Simulation summary

compound & symmetry & case & theory & remark & result \\
\hline
ZrSb & Cmcm & - & DFT-HSE06 & - & density of states within about 0.4 eV of the Fermi energy 0.465 states/eV per atom \\
Pd$_{2}$Au$_{7}$ & P$\bar{3}$1m & - & DFT-PBEsol & - & density of states within about 0.4 eV of the Fermi energy 0.363 states/eV per atom \\
BaMg$_{6}$Zn$_{4}$ & P$\bar{6}$m2 & - & DFT-PBEsol & doubtful & density of states within about 0.4 eV of the Fermi energy 0.399 states/eV per atom \\
Hf4AuSnN2 & P-6m2 & neutral Sn vacancy, 32-atom cell & DFT-PBEsol & - & density of states within about 0.4 eV of the Fermi energy 0.461 states/eV per atom \\
Pt3Au2Cu4 & C2/m & neutral Cu-on-Pt antisite (next to 3 Au, 6 Cu and 3 Pt), 36-atom cell & DFT-PBEsol & - & density of states within about 0.4 eV of the Fermi energy 0.453 states/eV per atom \\
MnNiTe$_{4}$ & P2/m & - & rVV10 & - & density of states within about 0.4 eV of the Fermi energy 0.647 states/eV per atom; spin polarization ratio near the Fermi energy -14.38 %; max. Γ phonon freq. (computed cell) 221.2 cm⁻¹; largest atomic spin magnetic moment 2.875 μB \\
VPd$_{2}$Pt$_{2}$ & P4/n & 2/2 superlattice & MS-B86bl & - & density of states within about 0.4 eV of the Fermi energy 1.066 states/eV per atom \\
Ba4Ga4AlSi3 & I-42m & - & PBEsol+D3(BJ) & - & density of states within about 0.4 eV of the Fermi energy 0.505 states/eV per atom \\
GaGeSb & R$\bar{3}$m & neutral H in an interstitial position, 24-site supercell & SOGGA & - & density of states within about 0.4 eV of the Fermi energy 0.183 states/eV per atom \\
NbRh & Pmma & - & v2-sregTM & - & density of states within about 0.4 eV of the Fermi energy 0.893 states/eV per atom \\
Sc8Ge3BiTe4 & R-3m & - & DFT-PBEsol & - & density of states within about 0.4 eV of the Fermi energy 0.280 states/eV per atom \\
PtNiCu$_{2}$ & I4/mmm & Co substituting for Ni, substitution level 1/8 & DFT-r2SCAN & - & density of states within about 0.4 eV of the Fermi energy 1.004 states/eV per atom; largest atomic spin magnetic moment 2.286 μB \\
Ca3Au4Zn7 & P-1 & - & rev-vdW-DF2 & - & density of states within about 0.4 eV of the Fermi energy 0.403 states/eV per atom \\
rock-salt zinc(II) selenide & - & - & TASK & - & density of states within about 0.4 eV of the Fermi energy 0.196 states/eV per atom \\
Sr$_{8}$Ir$_{4}$CoCu$_{3}$ & R3m & - & rVV10 & - & density of states within about 0.4 eV of the Fermi energy 0.688 states/eV per atom; spin polarization ratio near the Fermi energy -19.54 %; largest atomic spin magnetic moment 1.159 μB \\
TaTcIrAl & P42/mmc & - & MS1 & - & density of states within about 0.4 eV of the Fermi energy 0.152 states/eV per atom; total-energy difference E − E(ordered F$\bar{4}$3m) 56.35 meV per atom \\